Computed values

We ran r2SCAN+rVV10 on Pb2AsAt (space group R-3m, #166) and found that its average Bader volume per Pb atom is 28.3 Å^3, its average Bader volume per As atom is 30.9 Å^3 and its average Bader volume per At atom is 45.9 Å^3.
We ran r2SCAN+rVV10 on C17H17N3 (space group P-1, #2) and found that its average Bader volume per C atom is 10.5 Å^3, its average Bader volume per H atom is 6.7 Å^3 and its average Bader volume per N atom is 13.1 Å^3.
When Na3FeS3 (space group P21/c) is calculated with DFT (r2SCAN), the average Bader volume per Na atom is 9.8 Å^3, the average Bader volume per Fe atom is 11.6 Å^3 and the average Bader volume per S atom is 37.3 Å^3.
When InMgSr6 (space group I4/mmm, #139) is calculated with DFT (r2SCAN), the average Bader volume per Sr atom is 40.2 Å^3, the average Bader volume per Mg atom is 56.9 Å^3 and the average Bader volume per In atom is 65.2 Å^3.
When SnGaRh4Sc2 (space group R-3m, #166) is calculated with DFT (r2SCAN), the average Bader volume per Sc atom is 9.6 Å^3, the average Bader volume per Rh atom is 19.0 Å^3, the average Bader volume per Ga atom is 13.2 Å^3 and the average Bader volume per Sn atom is 16.8 Å^3.
We ran DFT (r2SCAN) on Pt5B (space group P2_1/c, #14) and found that its average Bader volume per Pt atom is 16.1 Å^3 and its average Bader volume per B atom is 4.8 Å^3.
When Sn3Ga8Ba3 (space group C2/m, #12) is calculated with DFT (r2SCAN), the average Bader volume per Ba atom is 26.6 Å^3, the average Bader volume per Ga atom is 23.2 Å^3 and the average Bader volume per Sn atom is 30.2 Å^3.
When Sn3AgLa2 (space group Fmmm, #69) is calculated with DFT (r2SCAN), the average Bader volume per La atom is 25.5 Å^3, the average Bader volume per Ag atom is 25.3 Å^3 and the average Bader volume per Sn atom is 31.6 Å^3.